## Ba2NbO4 (I4/mmm)
PBEsol results
magnetic moment: 0.00 μB per formula unit

## MgHBr (C2/m)
r2SCAN+rVV10 results
magnetic moment: 0.00 μB per formula unit

## Mn₆Ga₂N (P4/mmm)
r2SCAN results
magnetic moment: 7.54 μB per formula unit

## Ir₃Al (Imm2)
r2SCAN results
magnetic moment: 0.00 μB per formula unit

## BaMg₂(PO₄)₂ (P2₁/c)
r2SCAN results
magnetic moment: 0.00 μB per formula unit

## CoPdNi2 (I4/mmm)
LDA results
remark: another spin order may be lower
magnetic moment: 3.41 μB per formula unit

## Cu2Sb-type MnAlGe (P4/nmm)
PBE results
magnetic moment: 1.79 μB per formula unit

## K2Co2O5 (R-3m)
r2SCAN+U results
magnetic moment: 0.00 μB per formula unit

## BaSrCuAl (R3m)
r2SCAN+rVV10 results
magnetic moment: 0.49 μB per formula unit

## α-Li₂IrO₃
RPBE results
magnetic moment: 0.00 μB per formula unit

## TbIr₂Ge₂ (P4/nmm)
mBEEF results
remark: another spin order may be lower
magnetic moment: 6.06 μB per formula unit

## UCrO₄ (P2₁/c)
MS-PBEl results
remark: another spin order may be lower
magnetic moment: 4.00 μB per formula unit

## Ti5Cr4 (P-3m1)
r2SCAN results
magnetic moment: 0.00 μB per formula unit

## YbFeTeO6 (P-31c)
r2SCAN+U results
magnetic moment: 4.00 μB per formula unit

## olivine-type NaGdGeO₄
r2SCAN+rVV10 results
remark: the magnetic order is undecided
magnetic moment: 0.00 μB per formula unit

## La10Sn3Bi3 (P-62m)
r2SCAN+rVV10 results
magnetic moment: 6.33 μB per formula unit

## Ti3AlGeSi4 (I41/amd)
r2SCAN results
magnetic moment: 0.00 μB per formula unit

## Ti₄Co₅Ni (P4/mmm)
r2SCAN results
magnetic moment: 3.43 μB per formula unit

## Cr₂Pd₃Pt₃ (Fmmm)
PBEsol results
remark: not the ground state
magnetic moment: 0.00 μB per formula unit

## CaLaNi₄ (P6₃mc)
r2SCAN results
magnetic moment: 0.00 μB per formula unit

## Pd₂NiIn (P4/mmm)
MS1 results
remark: another spin order may be lower
magnetic moment: 0.86 μB per formula unit

## GdScB₄C₄ (P4/m)
r2SCAN results
magnetic moment: 0.00 μB per formula unit

## PrMg₂Ni (Cmcm)
r2SCAN results
remark: 4f moments left out
magnetic moment: 0.00 μB per formula unit

## C15 ZrFe₂
AM05 results
magnetic moment: 2.96 μB per formula unit